r²SCAN predicts that a Mg0.7Sc0.3O1.15/GaN gate stack (remark: a learned potential made the glass) has an insulator density of 3.198 g/cm³ and an insulator's optical permittivity of 3.325. r²SCAN gives amorphous Al2Ti2O7 on GaN (remark: a learned potential made the glass) an insulator density of 3.14 g/cm³ and an insulator's optical permittivity of 3.65. r²SCAN predicts that amorphous B1O0.91N0.39 on InAs (remark: a learned potential made the glass; this method failed its lab check) has an insulator density of 1.680 g/cm³ and an insulator's optical permittivity of 2.305. r²SCAN gives a Ti0.6Hf0.4O1.45N0.36/4H-SiC gate stack (remark: a learned potential made the glass) an insulator density of 6.335 g/cm³ and an insulator's optical permittivity of 5.743.